{"formula": "Fe15V4Ti4Si9", "sg": "No. 216", "xc": "r2SCAN+DMFT at 600 K with a fixed double counting", "paramagnetic-state power factor at 600 K from dynamical mean-field theory [μW/(cm K²)]": 25.0}
{"formula": "AlCoMn2", "sg": "No. 216", "xc": "r2SCAN+DMFT at 600 K with a fixed double counting", "remark": "sensitive to the assumed scattering", "paramagnetic-state power factor at 600 K from dynamical mean-field theory [μW/(cm K²)]": 0.8}